Task: estimate the HSE06 result for K3H2F (#71).
Answer: unit-cell volume (Z = 2) 256.6 Å³